First-principles data

Compound & Symmetry & Functional & Conventional cell volume [Å³] & Number of formula units Z \\
\hline
In6Ga4As3P5Sb2 & Cm & r²SCAN & 1041 & 2 \\